First-principles data

r2SCAN gives CoW31N48 (Cm) a total magnetic moment per formula unit of 0.00 μB.
MS2 gives tetragonal Mn2B (remark: in its own antiferromagnetic order) a net moment of 0.00 μB/formula unit.
r2SCAN+U+rVV10 gives CdCoCl4 (C2/m) a net magnetic moment per formula unit of 0.00 μB.
r2SCAN gives CaMgGe2O6 (C2/c) a total spin moment of 0.00 μB per formula unit.
r2SCAN predicts that AgCu2O2(SO4)2 (C2/m) has a magnetic moment per formula unit of 1.00 μB.
PBEsol gives Mn3O4 (Fd-3m) (remark: another spin order may be lower) a magnetic moment of 9.00 μB per formula unit.
r2SCAN gives Zn3Al2Te6 (R3) a total spin moment of 0.00 μB/formula unit.
BEEF-vdW gives MnIr5 (Cmmm) a magnetic moment per formula unit of 1.88 μB.
r2SCAN gives Co2ZnAl (P4/mmm) a net magnetic moment of 0.00 μB per formula unit.
PBEsol predicts that L10 NiPt (P4/mmm) has a total spin moment of 1.02 μB per formula unit.
r2SCAN+rVV10 predicts that Rb2Li4Zn2Te7 (C2/m) has a net moment of 0.00 μB per formula unit.
LDA gives MnFe3PdNi5 (Pmm2) (remark: another spin order may be lower) a net magnetic moment of 12.19 μB per formula unit.
HSE06 predicts that CrAu5 (Cmmm) has a total magnetic moment of 0.00 μB/formula unit.
r2SCAN+rVV10 predicts that Na2Rh3As (R-3m) (remark: the magnetic order is undecided) has a net magnetic moment per formula unit of 0.00 μB.
r2SCAN+rVV10 gives TlNb3O6 (R-3) a magnetic moment per formula unit of 0.00 μB.
r2SCAN+rVV10 gives ThSi2 (P6/mmm) a magnetic moment of 0.00 μB/formula unit.